1. Br6MoNaTl (space group P-31c): r²SCAN+U+rVV10 shifted to the HSE06 gap theoretical E_onset − E_g 0.02 eV, absorption threshold for vertical transitions at α = 10 μm⁻¹ 1.18 eV, absorption coefficient at 589 nm from direct transitions 23 per μm, ideal PCE at 0.5 μm absorber thickness (direct transitions only) 19.6 %
2. Na3Ni2O6Os (space group C2/m): r²SCAN+U shifted to the HSE06 gap theoretical E_onset − E_g 0.60 eV, absorption threshold for vertical transitions at α = 10 μm⁻¹ 3.22 eV, absorption coefficient at 589 nm from direct transitions 0.00 per μm, ideal PCE at 0.5 μm absorber thickness (direct transitions only) 5.7 %
3. Pb5S2I6 (space group C2/m): r²SCAN+rVV10 shifted to the HSE06 gap theoretical E_onset − E_g 0.38 eV, absorption threshold for vertical transitions at α = 10 μm⁻¹ 3.26 eV, absorption coefficient at 589 nm from direct transitions 0.00 per μm, ideal PCE at 0.5 μm absorber thickness (direct transitions only) 6.7 %
4. tetragonal BiOI (space group P4/nmm): r²SCAN+rVV10 shifted to the HSE06 gap theoretical E_onset − E_g 0.52 eV, absorption threshold for vertical transitions at α = 10 μm⁻¹ 3.53 eV, absorption coefficient at 589 nm from direct transitions 0.00 per μm, ideal PCE at 0.5 μm absorber thickness (direct transitions only) 5.7 %
5. U2CmO6 (space group Cc): r²SCAN+U shifted to the HSE06 gap theoretical E_onset − E_g 0.16 eV, absorption threshold for vertical transitions at α = 10 μm⁻¹ 2.83 eV, absorption coefficient at 589 nm from direct transitions 4.1 per μm, ideal PCE at 0.5 μm absorber thickness (direct transitions only) 23.7 %
6. Mn2S4Y (space group P-1): r²SCAN shifted to the HSE06 gap theoretical E_onset − E_g 0.28 eV, absorption threshold for vertical transitions at α = 10 μm⁻¹ 1.75 eV, absorption coefficient at 589 nm from direct transitions 14 per μm, ideal PCE at 0.5 μm absorber thickness (direct transitions only) 24.9 %
7. Cs2Pd4S17U6 (space group P4/mnc): r²SCAN shifted to the HSE06 gap theoretical E_onset − E_g 0.08 eV, absorption threshold for vertical transitions at α = 10 μm⁻¹ 2.05 eV, absorption coefficient at 589 nm from direct transitions 18 per μm, ideal PCE at 0.5 μm absorber thickness (direct transitions only) 26.3 %
8. BrI3Ru (space group P2_1/m): r²SCAN+rVV10 shifted to the HSE06 gap theoretical E_onset − E_g 0.32 eV, absorption threshold for vertical transitions at α = 10 μm⁻¹ 1.16 eV, absorption coefficient at 589 nm from direct transitions 30 per μm, ideal PCE at 0.5 μm absorber thickness (direct transitions only) 18.0 %